When the sodium magnesium fluoride Na2Mg3F8 (Cmcm) is calculated with BSE on r²SCAN, the linear dichroism in F K-edge XAS is 2.17 Mb and the energy of the first F K-edge peak below the conduction band minimum (BSE) is 0.9 eV.